Compound & Symmetry & Method & Remark & Result \\
\hline
ZrMoO4 & I4_1md & r²SCAN & - & net magnetisation per formula unit 2.00 Bohr magnetons \\
Hf2Ti2N3 & C2/m & r²SCAN & - & total spin moment per formula unit 0.00 μB \\
Eu2Ir2I & P-6m2 & r²SCAN & the magnetic order is undecided & magnetic moment 12.8 μB per formula unit \\
YbTh & P4/mmm & r2SCAN+rVV10 & - & total spin moment 0.00 μB/formula unit \\
Ti3RhCo2 & P4/mmm & LDA & - & magnetic moment per formula unit 0.00 μB \\
CuMnInTe3 & Cm & r²SCAN & - & magnetic moment 0.00 μB per formula unit \\
Ba2PoO4 & Cmce & r²SCAN & - & net moment 0.00 μB/formula unit \\
La3V5SnO14 & C2 & PBE+U & another spin order may be lower & total spin moment per formula unit 2.00 μB \\
Cu2MgGeSe4 & I-42m & r²SCAN & - & magnetic moment per formula unit 0.00 μB \\
Ag2BeSiO4 & P1 & r²SCAN & - & net moment per formula unit 0.00 μB \\
Ca2CdSb2 & Pnma & r2SCAN+rVV10 & - & total magnetic moment per formula unit 0.00 μB \\
SbSeCl & Pnma & optB86b-vdW & - & magnetic moment per formula unit 0.00 μB \\
BaYb2Si3O10 & P2_1/m & r²SCAN & - & total magnetic moment 0.00 μB/formula unit \\
NaSbO3·H2O & C2/m & r2SCAN+rVV10 & - & net moment per formula unit 0.00 μB \\
IrPt6Zn & C2/m & r²SCAN & - & total spin moment 0.76 μB per formula unit \\
AgCd3Pd(PO4)3 & C2/c & r2SCAN+rVV10 & - & total spin moment per formula unit 0.00 μB \\